Simulation summary

[r2SCAN meta-GGA] V4GeSiC2 in P-6m2: n(V 3d) per atom summed over filled states = 3.9, centre of gravity of the occupied V 3d states with respect to the Fermi energy = -2.88 eV, n(Ge 4s) per atom summed over filled states = 1.4, centre of gravity of the occupied Ge 4s states with respect to the Fermi energy = -9.29 eV, n(Ge 4p) per atom summed over filled states = 2.8, centre of gravity of the occupied Ge 4p states with respect to the Fermi energy = -4.02 eV
[r2SCAN+rVV10] Sr6IrAu in C2/m: formation enthalpy = -0.3 eV atom⁻¹
[r2SCAN+DMFT at 600 K with U = 9 eV and a fixed double counting, paramagnetic] CCTO (CaCu3Ti4O12), u: 9.0, double counting: fixed, kelvin: 600: largest screened local moment along one axis from paramagnetic DMFT = 0.76 Bohr magnetons, maximum DMFT instantaneous local moment √⟨m_z²⟩ = 0.89 Bohr magnetons
[r2SCAN meta-GGA] BaCF in C2/m, +1.2% biaxial strain in the (001) plane: distance from Ba to its farthest first-shell neighbor = 2.998 Å, ε⊥ (normal to the (001) plane) = -1.080 %
[r2SCAN+rVV10] C17H16Cl3N3O in P-1: E_above_hull = 343 meV atom⁻¹, energy of cohesion = 4.81 eV atom⁻¹, density = 1.52 g/cm3
[r2SCAN+rVV10] Ag5Se3 in P-1: volume = 21 Å³ per atom
[HISS] CsRbSn2O3 in R-3m: frequency of the lowest Γ-point optical mode (negative values denote imaginary frequencies) = 47.56 cm⁻¹
[r2SCAN+rVV10] Na2CdIrCl8 in P2/m: calculated band-gap energy = 0.2 eV
[r2SCAN meta-GGA] Ga2Al4AsSb5 in P3m1, neutral vacancy on the Al sublattice (VAl) (site 2 of 4), 36-atom cell: average outward movement of the atoms coordinating the defect site = -0.254 Å, largest host-atom relaxation distance = 0.262 Å
[PBEsol+U] Gd5AsSb4 in I4/mmm, on the lattice of Y5AsSb4: calculated band-gap energy = 0.0 eV
[DFT (PBEsol)] U4Te3O4 in I4/mmm, +4.5% uniaxial strain along [001], other dimensions held: mean nearest-neighbour distance = 2.542 Å, minimum first-shell distance around U = 2.255 Å, distance from U to its farthest first-shell neighbor = 2.360 Å
[r2SCAN+rVV10 with HSE06 band edges] LaOCl/PtO2 heterobilayer: barrier height for electrons going from PtO2 to LaOCl = 2.65 eV